{"compound": "HfTiN", "space_group": "Cmmm", "method": "r2SCAN", "unit cell volume (Z = 4) [Å³]": 165.6, "volume per atom [Å³]": 13.80}